Calculated properties

According to DFT (r2SCAN), LaRuIrGe₂ (I-4m2) has a reflectance (λ = 450 nm) of 43 %, a reflectance (λ = 550 nm) of 45 %, a reflectance (λ = 633 nm) of 45 % and a reflectance (λ = 650 nm) of 45 %. At the DFT (r2SCAN) level, GdHS (P63/mmc) shows a basal-plane hole effective mass of 0.25 m_0 and an effective hole mass along the crystallographic c axis of 4.1 m_0. According to DFT (r2SCAN), Co₂Ni₄Cu (R-3m) has an electronic density of states at the Fermi level N(EF) of 0.91 per eV per atom. According to DFT (r2SCAN), Pt₈In₂As(001) (P4/mmm) (terminated by half a layer of As, with 2 Pt beneath) has a WF of 5.30 eV. According to r²SCAN+rVV10, LaYS₃ (lanthanum yttrium sulfide) (Pnma) (at T = 300 K) has an upper cut-off frequency enclosing 50% of the integrated spectral thermal conductivity κ(ω) of 45 cm-1 and an upper cut-off frequency enclosing 90% of the integrated spectral thermal conductivity κ(ω) of 167 cm-1. At the r²SCAN+U shifted to the HSE06 gap level, Li₄MnPtO₆ (C2) shows a long-wavelength index of refraction of 2.25, a high-frequency dielectric constant of 5.05, an index of refraction n for 589 nm light of 2.35, a static electronic birefringence of 0.172, a birefringence (λ = 589 nm) of 0.203 and an Abbe coefficient of 16. At the DFT (r2SCAN) level, TiV₅C₆ (C2/m) shows a shear elastic modulus of 221 GPa, a tensile modulus of 535 GPa, a Poisson ratio (ν) of 0.21, a density of 5.71 g cm⁻³, a modulus of hydrostatic compression of 311 GPa and a universal anisotropy index A^U of 0.05. According to r²SCAN+D3(BJ)-ATM, the point defect S_Br (3-fold site) in Li₂CaBr₄ (C2/m) (1 in every 20 substituted) has a total magnetic moment per cell of 1 μ_B and a largest local spin magnetic moment μ_spin of 0.641 μ_B. According to DFT (r2SCAN), MgH₂Se₂O₈ (P2₁/c) has a lattice vibrational free energy at 50 K of 112 meV atom⁻¹, a lattice vibrational free energy at 100 K of 110 meV atom⁻¹, a lattice vibrational free energy at 200 K of 101 meV atom⁻¹, a lattice vibrational free energy at 298 K of 86 meV atom⁻¹, a lattice vibrational free energy at 600 K of 10 meV atom⁻¹ and a lattice vibrational free energy at 1000 K of -141 meV atom⁻¹. According to HISS, Sn₆S₂SeTe₃(010) (C2/m) (6.4 Å slab) (remark: doubtful: it includes the strain energy of another functional's geometry) has a surface energy per unit area of 0.46 J m-2. According to HSE12, half-Heusler MgPtSb has a density of states within about 0.2 eV of the Fermi energy of 0.331 states/eV per atom and a Fermi-surface average of vF of 10.04 10⁵ m/s. At the DFT (r2SCAN) level, PtB (I4/mmm) (remark: metallic, and in good metals electrons carry most of the heat) shows a κel at room temperature from the Wiedemann–Franz relation of 84 W/m-K, a Pugh's ratio B/G of 2.64, a speed of longitudinal sound waves of 4.93 km s⁻¹, a transverse sound velocity of 2.47 km s⁻¹, a mean acoustic wave velocity of 2.77 km s⁻¹, a ΘD of 345 K and a glass limit of κ_lat of 0.96 W/m-K. According to DFT (r2SCAN), ThCr2Si2-type PrCo₂P₂ has a total magnetization excluding 4f moments of 1.71 μB per formula unit, a magnetization μ₀M without 4f moments of 0.26 T and a percentage spin polarisation at EF without 4f moments of 10. At the HSE06 + spin-orbit coupling level, holes in Zr3Pd4As4 (Pm) shows a Seebeck coefficient (1e+18 cm⁻³ doping, 900 K) of -3 μV K⁻¹, a Seebeck coefficient (1e+19 cm⁻³ doping, 900 K) of -2 μV K⁻¹, a Seebeck coefficient (1e+20 cm⁻³ doping, 900 K) of 2 μV K⁻¹ and a Seebeck coefficient (1e+21 cm⁻³ doping, 900 K) of 32 μV K⁻¹. At the r²SCAN+rVV10 level, NbTe₄(100) on top of NbSi₂(10-10) shows a work of separation (WoS) of 1.42 J m-2, a minimum interfacial distance of 2.55 angstrom and a contact potential difference Φ(NbTe₄) − Φ(NbSi₂) of 1.18 eV. At the DFT (r2SCAN) level, BaAu₂ (P6/mmm) shows a Bader volume averaged over Ba sites of 26.3 Å^3 and a Bader volume averaged over Au sites of 29.4 Å^3. According to hybrid DFT (HSE06), the (210) surface of Mg3ZnO4 (P-43m) (ending in half a plane of Mg over 2 O, from the bulk band edges) has an E_vac − E_VBM of 6.35 eV. According to DFT (r2SCAN), MgGa (Cmcm) has a perceptual lightness L* of 82, a colour parameter a* of -3, a CIELAB yellow-blue coordinate b* of -6 and a CIELAB chroma C* of 7. At the r²SCAN+rVV10 with HSE06 band edges level, the point defect V_Ba in BaTe (barium telluride) (P6₃/mmc) (in the growth limit that most favours this defect) shows a defect formation energy E^f for a mid-gap Fermi level of 1.28 eV. According to DFT (r2SCAN), Y₄GaC₂S (P-6m2) has a (ρλ)_max (worst transport axis) of 239 ×10⁻¹⁶ Ω m² and a degree of transport spin polarisation of 0.0 %. According to r²SCAN + spin-orbit coupling, As2Se2S (C2/m) (remark: The undoped crystal's own electrons and holes change the coefficient by 10 μV/K or more up to 10¹⁹ per cm³ at 900 K, and the second set's often at heavier doping and lower temperature too. Those values hang on the gap, and on giving electrons and holes the same relaxation time. r2SCAN usually makes a gap too narrow. HSE06 gives these bands a gap of 1.18 eV) has a conductivity-to-relaxation-time ratio (undoped, most conductive direction, 600 K) of 0.0033 ×10¹⁸ per Ω m s, a conductivity-to-relaxation-time ratio (undoped, most conductive direction, 900 K) of 0.11 ×10¹⁸ per Ω m s, a second-largest principal value of intrinsic σ/τ at 600 K of 0.0017 ×10¹⁸ per Ω m s, a second-largest principal value of intrinsic σ/τ at 900 K of 0.047 ×10¹⁸ per Ω m s, an undoped electrical conductivity over relaxation time along the third principal axis at 600 K of 0.00037 ×10¹⁸ per Ω m s and an undoped electrical conductivity over relaxation time along the third principal axis at 900 K of 0.011 ×10¹⁸ per Ω m s. At the HSE06+D3(BJ) level, Sc2O2IBr (C2/m) (remark: doubtful) shows a mh* (harmonic average over directions) of 0.708 m_0. At the DFT (r2SCAN) level, Zr₂RuAg (P4/mmm) shows an electronic density of states at the Fermi level N(EF) of 0.85 per eV per atom. At the r²SCAN+rVV10 level, SrCuBiSb (P4/nmm) shows an optical dielectric constant (real part, 633 nm) of -0.95 and an absorptive part ε2 of the complex permittivity for 633 nm light of 3.6. At the r²SCAN+rVV10 level, C₈H₂Cl₅N (P2₁/m) shows an E_hull of 194 meV atom⁻¹, a cohesive energy of the solid of 4.91 eV per atom and a density of 1.93 g cm⁻³. According to DFT (r2SCAN), a-SiO₂/largely crystalline HfO₂ with a dipole layer of mixed oxide, 75% P plus 25% Al (remark: a learned potential made the glass) has a Vth change of -0.291 V, a change in thickness on adding the layer of 3.415 angstrom and an energy per cation relative to the crystalline oxide of -0.634 eV. At the DFT (r2SCAN) level, Al₂O₃ (aluminum oxide) (P2₁/c) shows a conduction-band density-of-states effective mass of 0.39 m_0, an effective density of states for electrons at room temperature of 6.1e+18 per cm³, an energy separation between the two lowest conduction bands of 1.16 eV, an effective mass of holes of 3.4 m_0, a mh* (DOS) of 8.2 m_0 and an effective valence band density of states (300 K) of 5.9e+20 per cm³. At the DFT (r2SCAN) level, half-Heusler LaPdBi (remark: signs depend on the cell's orientation) shows a second-harmonic generation coefficient d14 of -542 pm/V. According to PBE0, the C_O-Zr_Si complex in α-quartz silicon dioxide (remark: C_O–Zr_Si(+4) has rearranged away from the named sites; C_O–Zr_Si(+4) may not be converged; C_O–Zr_Si(+3) has rearranged away from the named sites; C_O–Zr_Si(+3) may not be converged; the host may rearrange around C_O–Zr_Si(+4); a lower state of C_O–Zr_Si(+4) may be missing) has a (3+/4+) CTL above the VBM of 0.72 eV. At the DFT (r2SCAN) level, Ca₃Pd₄Sn₂ (C2/m) shows a spectral width of the hyperbolic regime of 0.16 eV and an average interband dielectric loss factor ε″ over the 800–2500 nm band of 28. At the DFT (r2SCAN) level, TiNiIrGa (I-4m2) shows a D(EF) with spin-orbit interaction of 0.20 per eV per atom. At the DFT (r2SCAN) level, Ni₂Pt₃Ag (P4/mmm) shows a magnetization M of 0.48 μB/atom.